{"formula": "zinc-blende beryllium selenide", "sg": "F-43m", "xc": "revPBE+D3(BJ)", "unit-cell volume [Å³]": 130.8, "number of atoms in the cell": 8}
{"formula": "LaAlO3", "sg": "Imma", "xc": "PBE", "unit-cell volume [Å³]": 222.7, "number of formula units Z": 4}
{"formula": "Rb2CdGeTe4", "sg": "I-42m", "xc": "r²SCAN+rVV10", "unit-cell volume (16 atoms) [Å³]": 557.0}
{"formula": "Zn2AlO2N", "sg": "Pca2_1", "xc": "r²SCAN+rVV10", "unit-cell volume [Å³]": 268.3, "number of atoms in the cell": 24, "volume per atom [Å³]": 11.18}
{"formula": "copper germanium telluride", "sg": "Imm2", "xc": "PET-OMat-S (machine-learned potential)", "unit-cell volume [Å³]": 330.4, "number of atoms in the cell": 12, "volume per atom [Å³]": 27.54}
{"formula": "BaPbMo2O6", "sg": "Fm-3m", "xc": "MS0", "unit-cell volume [Å³]": 520.6, "number of atoms in the cell": 40}
{"formula": "Hf3GeO8", "sg": "Immm", "xc": "PET-OMat-S (machine-learned potential)", "unit-cell volume [Å³]": 287.4, "number of formula units Z": 2}
{"formula": "CoIrPt4Al8", "sg": "C2/m", "xc": "PBEsol", "unit-cell volume [Å³]": 414.5, "number of atoms in the cell": 28, "volume per atom [Å³]": 14.80}